V (Fd-3m)
functional: AM05
unit cell volume: 320.2 Å³
number of atoms in the cell: 24

Pt2In2Sn (P-3m1)
functional: r2SCAN
unit cell volume (5 atoms): 102.4 Å³

Fr2PdF6 (Fm-3m)
functional: PET-MAD-S 1.6 (machine-learned potential)
unit cell volume: 731.5 Å³
number of atoms in the cell: 36

KCuH2 (C2/m)
functional: PBEsol
unit cell volume: 247.4 Å³
number of formula units Z: 4

BaZnF4 (Cmc21)
functional: r²SCAN, at 300 K with vibrations
unit cell volume (24 atoms): 362.6 Å³
volume per atom: 15.11 Å³

TaPt12Sn3 (P4/mmm)
functional: r2SCAN
unit cell volume (Z = 1): 258.9 Å³

Zr6PtPb2 (P-62m)
functional: r2SCAN
unit cell volume (9 atoms): 203.9 Å³
volume per atom: 22.66 Å³

Sr2GaTaO6 (I4/m)
functional: r²SCAN+rVV10
unit cell volume (20 atoms): 243.8 Å³
volume per atom: 12.19 Å³

HfTa2Se6 (C2/m)
functional: r²SCAN+rVV10
unit cell volume: 414.7 Å³
number of formula units Z: 2

Sb2STeSe (P2/m)
functional: r²SCAN+rVV10
unit cell volume: 281.0 Å³
number of atoms in the cell: 10
volume per atom: 28.10 Å³

WMoO4 (Cm)
functional: PET-MAD-S 1.6+D3(BJ) (machine-learned potential)
unit cell volume (12 atoms): 138.6 Å³

Zr4Co (Ibam)
functional: r2SCAN
unit cell volume (20 atoms): 412.6 Å³